[r2SCAN+rVV10] C18H19Br2FeN6O3S2 in Cc: cell volume V (Z = 4) = 2257 Å³, volume per atom = 11.06 Å³